DFT results

the study of adsorption in HSE06+D4 (starting from r2SCAN+rVV10's structures) gives the (100) surface of SiAs4Se8 in F-43m an adsorption energy of O by HSE06+D4 of 1.40 eV, an adsorption energy of S by HSE06+D4 of 0.98 eV and an adsorption energy of O less that of S by HSE06+D4 of 0.424 eV.
the study of adsorption in HSE06+D4 (starting from r2SCAN's structures) predicts that the W2Si(101) surface in Fddd has an adsorption energy of O by HSE06+D4 of -1.72 eV.